{"formula": "Ti7TaC8", "sg": "Fm-3m", "xc": "r2SCAN meta-GGA", "field gradient Vzz (Ta) [×10²¹ V/m²]": 0.00}
{"formula": "CuPdP2O7", "sg": "C2/c", "case": "at 300 K", "xc": "r2SCAN meta-GGA", "lattice thermal conductivity [W/(m K)]": 5.1, "isotopically pure lattice thermal conductivity [W/(m K)]": 5.1, "lattice thermal conductivity in 100 nm grains [W/(m K)]": 3.5, "lattice thermal diffusivity [mm²/s]": 2.3, "isochoric heat capacity [MJ/(m³ K)]": 2.22, "heat capacity weighted anharmonic linewidth percent of frequency": 1.6}
{"formula": "La2CdRhO6", "sg": "P21/c", "xc": "r2SCAN shifted to the HSE06 gap", "refractive index at long wavelengths": 2.54, "electronic permittivity": 6.45, "birefringence at long wavelengths": 0.363, "birefringence at 589 nm": 1.535, "onset of direct absorption at 1 per μm [eV]": 1.57, "calculated onset above band gap [eV]": 0.10}
{"formula": "Sc4In2O9", "sg": "P-3c1", "case": "interstitial Sc, in the growth that favours it most", "xc": "r2SCAN with HSE06 band edges", "remark": "further charges may be stable", "formation energy with Fermi level in mid gap [eV]": 2.48}
{"formula": "spinel magnesium scandium selenide", "case": "valence-band holes", "xc": "HSE06+SOC", "Seebeck coefficient at 300 K (doping 1e+18 per cm³) [μV/K]": 506, "Seebeck coefficient at 300 K (doping 1e+19 per cm³) [μV/K]": 310, "Seebeck coefficient at 300 K (doping 1e+20 per cm³) [μV/K]": 133, "Seebeck coefficient at 300 K (doping 1e+21 per cm³) [μV/K]": 37}
{"formula": "Sc2AgIn", "sg": "Fm-3m", "xc": "r2SCAN meta-GGA", "reflectance (450 nm) [%]": 40, "reflectance (550 nm) [%]": 45, "reflectance (633 nm) [%]": 49, "reflectance (650 nm) [%]": 49}
{"formula": "Sr2Mg4InSn3", "sg": "P-4m2", "xc": "r2SCAN meta-GGA", "interband ε2 (3 eV)": 21, "interband ε2 (5 eV)": 4.1}
{"formula": "SrFeTeO6", "sg": "C2", "xc": "HSE06 hybrid DFT", "calculated band gap [eV]": 1.61}
{"formula": "TiV3Ge2C2", "sg": "P3m1", "xc": "r2SCAN meta-GGA", "resistivity times mean free path along worst axis [×10⁻¹⁶ Ω m²]": 30.5}
{"formula": "ZnTiIrGa", "sg": "F-43m", "case": "same cell size and shape as MgTiIrGa", "xc": "r2SCAN meta-GGA", "calculated band gap [eV]": 0.36}
{"formula": "BaO3", "sg": "Aea2", "case": "P substituting for O (5-fold site), 8.33% P", "xc": "r2SCAN meta-GGA", "net spin moment of the cell [μB]": 1, "largest spin moment on one atom [μB]": 0.116}
{"formula": "C12H8N2O4Se", "sg": "C2/c", "xc": "r2SCAN+rVV10", "nearest neighbours (C–H) [Å]": 1.08, "nearest neighbours (O–N) [Å]": 1.23, "nearest neighbours (C–C) [Å]": 1.38, "nearest neighbours (C–Se) [Å]": 1.91}
{"formula": "Nd3MoO7", "sg": "P212121", "xc": "r2SCAN+U", "remark": "4f levels left out", "energy above hull [meV/atom]": 0.0, "density [g/cm³]": 6.75, "net moment without 4f moments [μB per formula unit]": 0.00}
{"formula": "Cu5Sn2S7", "sg": "C2", "xc": "r2SCAN meta-GGA", "elastic constant (C46) [GPa]": -0.2}
{"formula": "Sr2LaCu2GaO7", "sg": "Ima2", "case": "(310) surface plane, terminated by Cu over Sr, from the bulk band edges", "xc": "r2SCAN meta-GGA", "surface ionization energy [eV]": 4.00}
{"formula": "CePu2Br8", "sg": "Cm", "xc": "HSE06 hybrid DFT", "calculated band gap [eV]": 0.14}
{"formula": "Nd5Ir2Bi", "sg": "I4/mcm", "xc": "r2SCAN meta-GGA", "density [g/cm³]": 9.64, "energy above competing phases [meV/atom]": 26, "states at Fermi level [per eV per atom]": 0.74}
{"formula": "C20H16F8I4O4", "sg": "P-1", "xc": "r2SCAN+rVV10", "mean Bader charge (C) [e]": 0.42, "mean Bader charge (H) [e]": 0.04, "mean Bader charge (O) [e]": -1.13, "mean Bader charge (I) [e]": 0.26, "mean Bader charge (F) [e]": -0.68}
{"formula": "Mn7Co", "sg": "Im-3m", "xc": "r2SCAN meta-GGA", "interband ε2 (0.5 eV)": 43, "interband ε2 (0.75 eV)": 40, "interband ε2 (1 eV)": 16, "interband ε2 (1.25 eV)": 14, "interband ε2 (1.5 eV)": 13, "interband ε2 (2 eV)": 15}
{"formula": "SrCuPS4", "sg": "I-4", "xc": "r2SCAN+rVV10 shifted to the HSE06 gap", "onset of direct absorption at 1 per μm [eV]": 3.21, "calculated onset above band gap [eV]": 0.06, "onset of direct absorption at 10 per μm [eV]": 3.53, "direct absorption at 589 nm [per μm]": 0.00, "efficiency of an ideal solar cell 0.5 μm thick by direct absorption [%]": 2.7}
{"formula": "B20 iron monogermanide", "xc": "r2SCAN meta-GGA", "plasma frequency [eV]": 1.44, "rms Fermi velocity [×10⁵ m/s]": 1.98, "resistivity times mean free path [×10⁻¹⁶ Ω m²]": 52.1}
{"formula": "BeCu2SnSe4", "sg": "Aem2", "xc": "PET-OMat-S (machine-learned potential)", "shear modulus (Hill average) [GPa]": 22.17, "Young's modulus (Hill average) [GPa]": 58.85, "highest zone-centre vibration of the computed cell [cm⁻¹]": 497.0, "energy relative to the I-4 order [meV/atom]": 59.45, "Poisson's ratio (Hill average)": 0.327, "longitudinal speed of sound in a polycrystal [km/s]": 4.033}
{"formula": "K3CaCe2O6", "sg": "C2/m", "xc": "r2SCAN+U", "energy of formation [eV/atom]": -2.90}
{"formula": "LaPd2Al", "sg": "Pnma", "xc": "r2SCAN meta-GGA", "permittivity at 633 nm (ε1)": -3.7, "permittivity at 633 nm (ε2)": 20}